Task: estimate the PBE+D3 result for a neutral Se-site vacancy (next to 3 Tl) in TlGaSSe (space group P3m1) (supercell size: 32 atoms).
Answer: calculated gap between filled and empty levels 0.168 eV

Q: What does HSE06 hybrid DFT give for a Ce atom occupying an Y lattice site in Cs2AgYCl6 (space group Fm-3m) (substituted fraction x = 1/4)?
A: The calculated gap between filled and empty levels is 4.691 eV, the net spin moment of the cell is 1 μB and the largest spin moment on one atom is 0.984 μB.